Simulation summary

Within self-consistent phonons (a learned potential corrected by r²SCAN, on DFT's structure as the potential relaxed it when warm), Li4CaP2 in R-3m is found to have a vibrational free energy at 300 K from SCPH with an r2SCAN-corrected potential of 22.8 meV per atom, a volume at 300 K from SCPH with an r2SCAN-corrected machine-learned potential of 16.93 Å3/atom and a degree of anharmonicity at 300 K (SCPH, machine-learned potential corrected to r2SCAN) of 0.233.